Simulation summary

At the r2SCAN+U level, the lanthanum copper oxide LaCuO3 (Fd-3m) shows a net magnetic moment per magnetic atom with unconstrained spin directions of 0.00 μB.